Computed values

When the (10-1) surface of NiTaVO6 in C2/m is calculated with DFT-r2SCAN, the E_surf is 0.9 J m⁻².